Calculated properties

We ran r²SCAN on Ca2Pd2In intermetallic (C2/c) and found that its highest phonon frequency is 206 cm-1, its mean phonon frequency is 126 cm-1, its Debye temperature of the mean phonon frequency is 241 K, its widest phonon gap is 0 cm-1, its zero point energy is 23.4 meV/atom and its isochoric specific heat at 298 K is 0.296 J/(g K).